{"formula": "Zr4Pd2N", "sg": "No. 227", "xc": "r²SCAN", "energy above hull [meV/atom]": 0.0, "cohesive energy [eV/atom]": 6.12, "states at Fermi level [per eV per atom]": 0.64, "unenhanced Sommerfeld coefficient [mJ/(mol K²)]": 10.64, "density [g/cm³]": 8.08}
{"formula": "Y5Ir2Te2", "sg": "No. 64", "xc": "r2SCAN+rVV10", "energy above hull [meV/atom]": 12, "cohesive energy [eV/atom]": 5.84, "states at Fermi level [per eV per atom]": 0.46, "unenhanced Sommerfeld coefficient [mJ/(mol K²)]": 9.72, "density [g/cm³]": 7.74, "formation energy with spin-orbit coupling [eV/atom]": -1.172}
{"formula": "Nb4Co2N", "sg": "No. 227", "xc": "r²SCAN", "isochoric heat capacity (50 K) [J/(mol K)]": 30.1, "isochoric heat capacity (100 K) [J/(mol K)]": 88.9, "isochoric heat capacity (200 K) [J/(mol K)]": 137.2, "isochoric heat capacity (298 K) [J/(mol K)]": 154.7, "isochoric heat capacity (600 K) [J/(mol K)]": 168.7, "isochoric heat capacity (1000 K) [J/(mol K)]": 172.2}
{"formula": "BaN", "sg": "No. 12", "xc": "r2SCAN+rVV10", "isochoric heat capacity (50 K) [J/(mol K)]": 16.6, "isochoric heat capacity (100 K) [J/(mol K)]": 30.2, "isochoric heat capacity (200 K) [J/(mol K)]": 41.2, "isochoric heat capacity (298 K) [J/(mol K)]": 44.6, "isochoric heat capacity (600 K) [J/(mol K)]": 47.8, "isochoric heat capacity (1000 K) [J/(mol K)]": 49.0}
{"formula": "Mn3Zr3S8", "sg": "No. 166", "xc": "r²SCAN", "energy above hull [meV/atom]": 31, "cohesive energy [eV/atom]": 5.10, "states at Fermi level [per eV per atom]": 0.29, "unenhanced Sommerfeld coefficient [mJ/(mol K²)]": 9.5, "density [g/cm³]": 3.92}
{"formula": "Pb2SnS3", "sg": "No. 164", "xc": "GGA-PBEsol", "entropy at 298.15 K [J/(mol K)]": 263.58}
{"formula": "non-crystalline Ti0.56Zr0.35Al0.09O1.96", "xc": "r2SCAN+rVV10", "remark": "a learned potential made the glass", "vibrational entropy at 300 K [k_B per atom]": 2.06, "zero-point energy [meV/atom]": 74.2}
{"formula": "TiNiCo5", "sg": "No. 123", "xc": "PBEsol+DMFT", "electronic heat capacity coefficient γ [mJ/(mol K²)]": 94.71}
{"formula": "Zr6Rh5Cu", "sg": "Immm", "xc": "r²SCAN", "energy above hull [meV/atom]": 74, "cohesive energy [eV/atom]": 6.12, "states at Fermi level [per eV per atom]": 1.00, "unenhanced Sommerfeld coefficient [mJ/(mol K²)]": 28.3, "density [g/cm³]": 8.84}
{"formula": "Mn4Se5S", "sg": "No. 12", "xc": "r²SCAN", "energy above hull [meV/atom]": 54, "cohesive energy [eV/atom]": 3.61, "states at Fermi level [per eV per atom]": 0.28, "unenhanced Sommerfeld coefficient [mJ/(mol K²)]": 6.7, "density [g/cm³]": 5.13}
{"formula": "W2C", "sg": "Pbcn", "xc": "r²SCAN", "vibrational entropy (50 K) [J/(mol K)]": 6.6, "vibrational entropy (100 K) [J/(mol K)]": 25.2, "vibrational entropy (200 K) [J/(mol K)]": 55.2, "vibrational entropy (298 K) [J/(mol K)]": 77.1, "vibrational entropy (600 K) [J/(mol K)]": 122.4, "vibrational entropy (1000 K) [J/(mol K)]": 159.0, "experiment": "W2C (β): standard entropy 81.6 J/(mol K) (single crystal)"}
{"formula": "MgPd4Ga2Al", "sg": "No. 166", "xc": "r²SCAN", "energy above hull [meV/atom]": 19, "cohesive energy [eV/atom]": 4.15, "states at Fermi level [per eV per atom]": 0.30, "unenhanced Sommerfeld coefficient [mJ/(mol K²)]": 5.68, "density [g/cm³]": 8.73}
{"formula": "Ca2CuSi3", "sg": "No. 69", "xc": "r²SCAN", "energy above hull [meV/atom]": 0.0, "cohesive energy [eV/atom]": 4.25, "states at Fermi level [per eV per atom]": 0.13, "unenhanced Sommerfeld coefficient [mJ/(mol K²)]": 1.86, "density [g/cm³]": 3.12}
{"formula": "YV2O6", "sg": "No. 162", "xc": "PBEsol+DMFT", "electronic heat capacity coefficient γ [mJ/(mol K²)]": 67.266}
{"formula": "La3Ni2Zn9", "sg": "No. 71", "xc": "r²SCAN", "energy above hull [meV/atom]": 61, "cohesive energy [eV/atom]": 2.78, "states at Fermi level [per eV per atom]": 0.54, "unenhanced Sommerfeld coefficient [mJ/(mol K²)]": 17.6, "density [g/cm³]": 7.22}
{"formula": "BaSrVS4", "sg": "No. 11", "xc": "r2SCAN+rVV10", "isochoric heat capacity (50 K) [J/(mol K)]": 58.8, "isochoric heat capacity (100 K) [J/(mol K)]": 108.5, "isochoric heat capacity (200 K) [J/(mol K)]": 146.3, "isochoric heat capacity (298 K) [J/(mol K)]": 159.6, "isochoric heat capacity (600 K) [J/(mol K)]": 170.8, "isochoric heat capacity (1000 K) [J/(mol K)]": 172.9}
{"formula": "Hf2Se3S", "sg": "No. 31", "xc": "r2SCAN+rVV10", "vibrational entropy (50 K) [J/(mol K)]": 28.2, "vibrational entropy (100 K) [J/(mol K)]": 78.6, "vibrational entropy (200 K) [J/(mol K)]": 159.6, "vibrational entropy (298 K) [J/(mol K)]": 214.8, "vibrational entropy (600 K) [J/(mol K)]": 316.2, "vibrational entropy (1000 K) [J/(mol K)]": 391.8}
{"formula": "Y5ZnS4", "sg": "No. 87", "xc": "r²SCAN", "energy above hull [meV/atom]": 0.0, "cohesive energy [eV/atom]": 5.29, "states at Fermi level [per eV per atom]": 0.31, "unenhanced Sommerfeld coefficient [mJ/(mol K²)]": 7.4, "density [g/cm³]": 4.83}
{"formula": "Ti3N2", "sg": "No. 167", "case": "temperature: 600", "xc": "PET-OMAD, anharmonic (SCPH), on a structure that the potential relaxed and DFT didn't", "vibrational entropy at 600 K by SCPH in a learned potential [J/(mol K)]": 152.5, "temperature from which it is stable by SCPH in a learned potential [K]": 0.0, "anharmonicity σ, without zero-point motion, at 600 K by SCPH in a learned potential": 0.20}
{"formula": "Y2RuIrGa4", "sg": "No. 38", "xc": "r²SCAN", "energy above hull [meV/atom]": 54, "cohesive energy [eV/atom]": 4.83, "states at Fermi level [per eV per atom]": 0.70, "unenhanced Sommerfeld coefficient [mJ/(mol K²)]": 13.20, "density [g/cm³]": 8.54, "formation energy with spin-orbit coupling [eV/atom]": -0.706}
{"formula": "BaPt5Ga3", "sg": "No. 63", "xc": "r²SCAN", "energy above hull [meV/atom]": 30, "cohesive energy [eV/atom]": 5.10, "states at Fermi level [per eV per atom]": 0.33, "unenhanced Sommerfeld coefficient [mJ/(mol K²)]": 7.11, "density [g/cm³]": 12.89, "formation energy with spin-orbit coupling [eV/atom]": -0.734}
{"formula": "FrEuF3", "sg": "No. 221", "xc": "r²SCAN", "energy above hull [meV/atom]": 3, "states at Fermi level [per eV per atom]": 0.23, "unenhanced Sommerfeld coefficient [mJ/(mol K²)]": 2.75, "density [g/cm³]": 6.48, "formation energy with spin-orbit coupling [eV/atom]": -3.552}
{"formula": "CoMg3In", "sg": "P4/mmm", "xc": "PBEsol+DMFT", "electronic heat capacity coefficient γ [mJ/(mol K²)]": 7.770}
{"formula": "Ba3Ag5", "sg": "No. 63", "xc": "r²SCAN", "energy above hull [meV/atom]": 5, "cohesive energy [eV/atom]": 2.84, "states at Fermi level [per eV per atom]": 0.45, "unenhanced Sommerfeld coefficient [mJ/(mol K²)]": 8.40, "density [g/cm³]": 6.27}
{"formula": "amorphous Ta59Ba23Si18 oxide", "xc": "r2SCAN+rVV10", "remark": "a learned potential made the glass", "vibrational entropy at 300 K [k_B per atom]": 2.55, "zero-point energy [meV/atom]": 73.0}
{"formula": "amorphous Fe58B26Zr11Mo5", "xc": "r²SCAN", "remark": "a learned potential made the glass", "vibrational entropy at 300 K [k_B per atom]": 2.96, "zero-point energy [meV/atom]": 51.2}
{"formula": "AuGeTe", "sg": "Pmn21", "xc": "r2SCAN+rVV10", "energy above hull [meV/atom]": 38, "cohesive energy [eV/atom]": 3.48, "states at Fermi level [per eV per atom]": 0.31, "unenhanced Sommerfeld coefficient [mJ/(mol K²)]": 2.22, "density [g/cm³]": 8.60, "formation energy with spin-orbit coupling [eV/atom]": -0.023}
{"formula": "TaNiGa", "sg": "No. 63", "xc": "PBEsol+DMFT", "electronic heat capacity coefficient γ [mJ/(mol K²)]": 3.177}
{"formula": "V12MoGe3", "sg": "Pmmm", "xc": "r²SCAN", "energy above hull [meV/atom]": 16, "cohesive energy [eV/atom]": 4.88, "states at Fermi level [per eV per atom]": 0.95, "unenhanced Sommerfeld coefficient [mJ/(mol K²)]": 36.0, "density [g/cm³]": 7.15}
{"formula": "Be7SiN6", "sg": "No. 25", "xc": "r2SCAN, harmonic", "ratio of the lowest phonon gap's upper edge to its lower (1 if there is no gap) by r2SCAN": 1, "zero-point energy by r2SCAN [meV per atom]": 117.6, "vibrational entropy at 298 K by r2SCAN [J/(mol K)]": 95}
{"formula": "Hf2TiNiCu2Al3", "sg": "Amm2", "xc": "r²SCAN", "energy above hull [meV/atom]": 19, "cohesive energy [eV/atom]": 5.01, "states at Fermi level [per eV per atom]": 0.42, "unenhanced Sommerfeld coefficient [mJ/(mol K²)]": 8.91, "density [g/cm³]": 8.07, "formation energy with spin-orbit coupling [eV/atom]": -0.500}
{"formula": "Ni3Sb2", "sg": "No. 72", "case": "-1% (001) biaxial strain", "xc": "PBEsol+DMFT", "electronic heat capacity coefficient γ [mJ/(mol K²)]": 6.775}